Within PET-OMAD-S (machine-learned potential), C (Fd-3m) (-0.8% uniaxial strain along [001]) is found to have a lowest optical phonon at the zone centre (negative if imaginary) of 1281 cm⁻¹, a mean lattice thermal conductivity at 300 K of 2083 W/(m K), a lattice thermal conductivity across the c axis at 300 K of 2079 W/(m K), a lattice thermal conductivity along the c axis at 300 K of 2092 W/(m K) and a mean lattice thermal conductivity at 300 K with a single isotope of each element of 2781 W/(m K). As measured, unstrained C (diamond, Fd-3m) has a thermal conductivity of 2000 W/(m K) and a thermal conductivity of 2000 W/(m K) (type I).
Within DFT-PBEsol, +1.5%-strained GaAs with one Tl atom knocked off its site is found to have an energy of the Frenkel pair of 4.73 eV and a pair's relaxation volume of -0.492 Å³.